Simulation summary

Crystal  Symmetry  System  Method  Remark  Result  experiment
LiCmCl4  I41/a  -  DFT-r2SCAN  -  electron effective mass m_n* (density of states) 34 m_0; N_C (300 K) 4.9e+21 per cm³; energy offset of the next same-spin conduction band 0.00 eV; energy separation to the opposite-spin conduction band minimum 1.23 eV; effective mass of holes 3.6 m_0; hole DOS effective mass 4.7 m_0  -
LuN3W  #62  -  DFT-r2SCAN  -  mean atomic volume 11 Å³/atom  -
orthorhombic CaO3Ti  -  -  DFT-HSE06  -  calculated min. direct gap 3.92 eV; calculated band-gap energy (incl. SOC) 3.90 eV  smallest direct gap 3.5 eV (orthorhombic perovskite, Gamma-Gamma, approximate), band gap 3.46 eV (orthorhombic perovskite)
Li3AlH6  R-3  (11-20) surface, ending in half a plane of Li over 2 H  DFT-r2SCAN  -  perpendicular relaxation of the outermost lithium atoms away from the slab's central plane -0.51 angstrom  -
Al2As3In  #9  aluminum self-interstitial, under the most favorable growth conditions for the defect  r²SCAN+rVV10 with HSE06 band edges  further charges may be stable  formation energy with the Fermi level at midgap 3.56 eV  -
FO3ScSr2  #129  -  SevenNet-0+D3(BJ) (machine-learned potential)  -  mean atomic volume 15 Å³/atom  -
Cl7Cs3Mn  #127  -  r²SCAN+U+rVV10  -  volume magnetization μ_0M 0.10 T  -
Gd8O8Sn3 (100)  #12  outermost layer a half layer of Sn, subsurface O  DFT-r2SCAN  -  electron work function 3.3 eV  -
BaMgBi3  Pbcm  -  r²SCAN+rVV10  -  enthalpy of formation -0.5 eV atom⁻¹  -
amorphous Hf33.33O66.67  -  lead atom occupying a hafnium site, site-mean value, Fermi energy at the valence band edge, chemical potentials from face-centered cubic lead and hexagonal close-packed hafnium  DFT-r2SCAN  the same calculation in HSE06 failed its lab check; a learned potential made the glass  formation energy E^f[X^q] at q = +1 8.57 eV; formation energy E^f[X^q] at q = 0 8.76 eV; formation energy E^f[X^q] at q = -1 10.74 eV; formation energy E^f[X^q] at q = -2 12.15 eV  -
MgPd2Si2Sr  #164  -  DFT-r2SCAN  -  enthalpy of formation -0.7 eV atom⁻¹  -
N4Y3Zr2  #164  -  r²SCAN+rVV10  -  mean atomic volume 15 Å³/atom  -
H6Na2Pt  #225  platinum self-interstitial  DFT-HSE06  -  E(3+/2+) - E_VBM 0.74 eV; E_CBM - E(3+/2+) 3.86 eV; E(2+/1+) - E_VBM 2.01 eV; E_CBM - E(2+/1+) 2.59 eV; E(1+/0) - E_VBM 2.73 eV; E_CBM - E(1+/0) 1.87 eV  -
GeMgO4Zn  #91  -  DFT-HSE06  -  high-frequency dielectric constant 3.40; refr. index 1.84; linear birefringence 0.001; normal-incidence reflectance below the band gap 0.088; α_el 7.61 Å³ per formula unit  -
C3H3MnNaO6  #198  -  r²SCAN+U+rVV10  -  d ln M/d ln V 0.01; bulk modulus (K) 15.9 GPa  -
CaO8TeZr2  #65  300 K  DFT-r2SCAN  -  size of cubic forces relative to harmonic forces in per cent for classical thermal motion 14; 100 × τ_4ph⁻¹/τ_total⁻¹ for heat-carrying modes 12; coherences' conductivity κ_C as a percentage of total lattice thermal conductivity 4  -